DFT results

At the r²SCAN+rVV10 level, triclinic C24H16F4N2O4 (space group #2) shows an atomic volume of 9.5 Å³ per atom. According to r2SCAN meta-GGA, FePt2Cu (space group P4/mmm) has a Fe 3d contribution to N(E_F) in states per eV per Fe atom of 0.86, a Pt 5d contribution to N(E_F) in states per eV per Pt atom of 0.30 and a Cu 3d contribution to N(E_F) in states per eV per Cu atom of 0.18.